DFT results

Calculations on Sc₄GeAs₂S [P2/m] with DFT (r2SCAN) yield an absorption of a small sphere in water (400 to 700 nm) of 14 μm²/μm³ and an absorption of a small sphere in water (700 to 1350 nm) of 6.5 μm²/μm³. Calculations on Al₄Au₃MgSr₂ [P4̄m2] with DFT (r2SCAN) yield an absorption of a small sphere in water (400 to 700 nm) of 25 μm²/μm³ and an absorption of a small sphere in water (700 to 1350 nm) of 6.1 μm²/μm³. Calculations on IrTa₂B₂ [Immm] with DFT (r2SCAN) yield an absorption of a small sphere in water (400 to 700 nm) of 14 μm²/μm³ and an absorption of a small sphere in water (700 to 1350 nm) of 4.3 μm²/μm³. With r2SCAN+rVV10, we obtain for InZnBa₂N [P2₁/m] an absorption of a small sphere in water (400 to 700 nm) of 23 μm²/μm³ and an absorption of a small sphere in water (700 to 1350 nm) of 11 μm²/μm³. Calculations on In₅Ru₄La₉ [I4/mmm] with DFT (r2SCAN) yield an absorption of a small sphere in water (400 to 700 nm) of 13 μm²/μm³ and an absorption of a small sphere in water (700 to 1350 nm) of 5.8 μm²/μm³. With DFT (r2SCAN), we obtain for Ga₃Pt₂Rh₃ [Immm] an absorption of a small sphere in water (400 to 700 nm) of 18 μm²/μm³ and an absorption of a small sphere in water (700 to 1350 nm) of 4.9 μm²/μm³. With DFT (r2SCAN), we obtain for Al₂CrW [P4mm] an absorption of a small sphere in water (400 to 700 nm) of 5.2 μm²/μm³ and an absorption of a small sphere in water (700 to 1350 nm) of 2.9 μm²/μm³. Calculations on Ti5GeSb2 [I4/mcm] with DFT (r2SCAN) yield an absorption of a small sphere in water (400 to 700 nm) of 15 μm²/μm³ and an absorption of a small sphere in water (700 to 1350 nm) of 6.1 μm²/μm³. Calculations on Zn₂Ag₄MgLa [R3̄m] with DFT (r2SCAN) yield an absorption of a small sphere in water (400 to 700 nm) of 27 μm²/μm³ and an absorption of a small sphere in water (700 to 1350 nm) of 3.0 μm²/μm³. Calculations on Mg₂Sr [Imma] with DFT (r2SCAN) yield an absorption of a small sphere in water (400 to 700 nm) of 33 μm²/μm³ and an absorption of a small sphere in water (700 to 1350 nm) of 4.0 μm²/μm³. Calculations on Ga₄Ir₃MgY₂ [P4̄m2] with DFT (r2SCAN) yield an absorption of a small sphere in water (400 to 700 nm) of 20 μm²/μm³ and an absorption of a small sphere in water (700 to 1350 nm) of 5.2 μm²/μm³. With DFT (r2SCAN), we obtain for AuNi₄Tm [F4̄3m] an absorption of a small sphere in water (400 to 700 nm) of 20 μm²/μm³ and an absorption of a small sphere in water (700 to 1350 nm) of 3.6 μm²/μm³. With DFT (r2SCAN), we obtain for LiErSn [P63mc] an absorption of a small sphere in water (400 to 700 nm) of 18 μm²/μm³ and an absorption of a small sphere in water (700 to 1350 nm) of 3.8 μm²/μm³. With DFT (r2SCAN), we obtain for In₅Pd₄Ni [P4/mmm] an absorption of a small sphere in water (400 to 700 nm) of 25 μm²/μm³ and an absorption of a small sphere in water (700 to 1350 nm) of 6.8 μm²/μm³. Calculations on Ga₂Pt₄Ca [P4₂/mnm] with DFT (r2SCAN) yield an absorption of a small sphere in water (400 to 700 nm) of 15 μm²/μm³ and an absorption of a small sphere in water (700 to 1350 nm) of 5.1 μm²/μm³. Calculations on Al₂RhFe [I4/mmm] with DFT (r2SCAN) yield an absorption of a small sphere in water (400 to 700 nm) of 19 μm²/μm³ and an absorption of a small sphere in water (700 to 1350 nm) of 3.9 μm²/μm³. With DFT (r2SCAN), we obtain for Zn₅Ag₄Ca₂ [Fmmm] an absorption of a small sphere in water (400 to 700 nm) of 26 μm²/μm³ and an absorption of a small sphere in water (700 to 1350 nm) of 4.3 μm²/μm³. Calculations on Ru₂UAc [R3̄m] with DFT (r2SCAN) yield an absorption of a small sphere in water (400 to 700 nm) of 11 μm²/μm³ and an absorption of a small sphere in water (700 to 1350 nm) of 3.2 μm²/μm³. With r2SCAN+rVV10, we obtain for GaHgBr [P3m1] an absorption of a small sphere in water (400 to 700 nm) of 5.5 μm²/μm³ and an absorption of a small sphere in water (700 to 1350 nm) of 0.39 μm²/μm³. With DFT (r2SCAN), we obtain for Ga₅Ir₂Y [Immm] an absorption of a small sphere in water (400 to 700 nm) of 15 μm²/μm³ and an absorption of a small sphere in water (700 to 1350 nm) of 5.8 μm²/μm³. Calculations on AlZr₄C₂P [P6̄m2] with DFT (r2SCAN) yield an absorption of a small sphere in water (400 to 700 nm) of 13 μm²/μm³ and an absorption of a small sphere in water (700 to 1350 nm) of 5.9 μm²/μm³. Calculations on Cu₂Ni₂La₃Si₄ [Immm] with DFT (r2SCAN) yield an absorption of a small sphere in water (400 to 700 nm) of 17 μm²/μm³ and an absorption of a small sphere in water (700 to 1350 nm) of 8.1 μm²/μm³. With DFT (r2SCAN), we obtain for Ca5Ga5Sn [P-6m2] an absorption of a small sphere in water (400 to 700 nm) of 15 μm²/μm³ and an absorption of a small sphere in water (700 to 1350 nm) of 4.0 μm²/μm³. Calculations on Pt₂La₃ [R3̄] with DFT (r2SCAN) yield an absorption of a small sphere in water (400 to 700 nm) of 25 μm²/μm³ and an absorption of a small sphere in water (700 to 1350 nm) of 4.6 μm²/μm³. Calculations on MgZn3Ga [P21/m] with DFT (r2SCAN) yield an absorption of a small sphere in water (400 to 700 nm) of 6.3 μm²/μm³ and an absorption of a small sphere in water (700 to 1350 nm) of 2.3 μm²/μm³. With DFT (r2SCAN), we obtain for BaPtAs2 [Cmcm] an absorption of a small sphere in water (400 to 700 nm) of 21 μm²/μm³ and an absorption of a small sphere in water (700 to 1350 nm) of 7.0 μm²/μm³. With r2SCAN+rVV10, we obtain for EuPb2Bi [P4/mmm] an absorption of a small sphere in water (400 to 700 nm) of 15 μm²/μm³ and an absorption of a small sphere in water (700 to 1350 nm) of 2.8 μm²/μm³. With DFT (r2SCAN), we obtain for SnPdTi [P6₃/mmc] an absorption of a small sphere in water (400 to 700 nm) of 14 μm²/μm³ and an absorption of a small sphere in water (700 to 1350 nm) of 5.2 μm²/μm³. Calculations on NiSc₂Si [P2₁/m] with DFT (r2SCAN) yield an absorption of a small sphere in water (400 to 700 nm) of 19 μm²/μm³ and an absorption of a small sphere in water (700 to 1350 nm) of 4.9 μm²/μm³. Calculations on ScYCTe [P6̄m2] with DFT (r2SCAN) yield an absorption of a small sphere in water (400 to 700 nm) of 13 μm²/μm³ and an absorption of a small sphere in water (700 to 1350 nm) of 3.8 μm²/μm³. Calculations on AuPd₅Mg₂ [Pbam] with DFT (r2SCAN) yield an absorption of a small sphere in water (400 to 700 nm) of 18 μm²/μm³ and an absorption of a small sphere in water (700 to 1350 nm) of 6.5 μm²/μm³. Calculations on Pd₃Si [C2/m] with DFT (r2SCAN) yield an absorption of a small sphere in water (400 to 700 nm) of 16 μm²/μm³ and an absorption of a small sphere in water (700 to 1350 nm) of 4.0 μm²/μm³.